DFT results

With DFT (r2SCAN), we obtain for La8O5N3 (space group R-3m) a mean Bader atomic volume of lanthanum of 20.6 Å³, a mean Bader atomic volume of oxygen of 13.9 Å³ and a mean Bader atomic volume of nitrogen of 15.7 Å³. Calculations on interstitial O in SrSn(PO4)2 (space group C2/c) (in the growth that favours it most) with r2SCAN with HSE06 band edges yield a formation energy E_f of the defect with charge +2 for a Fermi level at the top of the valence band of 1.20 eV, a formation energy E_f of the defect with charge +1 for a Fermi level at the top of the valence band of 1.43 eV, a formation energy E_f of the defect with charge 0 for a Fermi level at the top of the valence band of 3.10 eV, a formation energy E_f of the defect with charge -1 for a Fermi level at the top of the valence band of 6.49 eV and a formation energy E_f of the defect with charge -2 for a Fermi level at the top of the valence band of 10.56 eV. With PET-OMat-S (machine-learned potential), we obtain for Nb3B4 (space group Immm) (-1% (100) biaxial strain) an energy relative to the unstrained structure of 4.052 meV/atom and a half-trace of the in-plane stress tensor (compression negative) of -6.163 GPa. Calculations on anatase hafnium oxide (space group I41/amd) (at T = 600 K) with DFT (r2SCAN) yield a median MFP of heat-carrying phonons of 16 nm, a κ-weighted median phonon speed of 2.8 km/s and a κ-weighted median phonon relaxation time of 4.6 ps. Calculations on C4H10N2O10Zn (space group C2/c) with r2SCAN+rVV10 yield a distance between the nearest hydrogen and oxygen atoms of 0.98 Å, a distance between the nearest hydrogen and carbon atoms of 1.09 Å, a distance between the nearest nitrogen and oxygen atoms of 1.23 Å and a distance between the nearest zinc and oxygen atoms of 2.10 Å. Calculations on Nb5Rh (space group Cmmm) with DFT (r2SCAN) yield a C11 of 266 GPa, a C12 of 170 GPa, a C13 of 145 GPa, a C22 of 281 GPa, a C23 of 146 GPa and a C33 of 293 GPa. Calculations on the InP–InAlAs (In fraction 0.75) heterointerface, pseudomorphic on InAs0.125P0.875(001) with HSE06+SOC yield a CBM of In0.75Al0.25As relative to InP of -0.125 eV, a VBM of InP relative to In0.75Al0.25As of -0.346 eV, a theoretical band gap of InP of 1.343 eV and a theoretical band gap of In0.75Al0.25As of 0.872 eV. With DFT (r2SCAN), we obtain for a (101) slab of platinum digermanide (PtGe2) (space group Pnnm) (Ge-terminated, with Pt beneath) an average surface stress (fxx + fyy)/2 (positive in tension) of 0.4 N/m. With DFT (r2SCAN), we obtain for TaCrGaC (space group P63mc) an abs. cross section per particle volume (small sphere in water, 400–700 nm) of 12 μm²/μm³ and an abs. cross section per particle volume (small sphere in water, 700–1350 nm) of 4.6 μm²/μm³. Calculations on BaMnV2O8 (space group C2/c) (temperature: 300) with Boltzmann equation in r2SCAN+U yield a mean relative phonon linewidth at 300 K (BTE, r2SCAN+U) of 2.42 % and a coherence fraction κC/κL at 300 K (r2SCAN+U, BTE) of 14.81 %. With DFT (PBEsol), we obtain for Mo2Si3C5 (space group R3m) a lowest q = 0 optical phonon frequency ν_opt (minus sign if imaginary) of 71.24 cm⁻¹. With DFT (r2SCAN), we obtain for Y2InN (space group Cmcm) a shear modulus of 65 GPa and a Young's modulus of 157 GPa.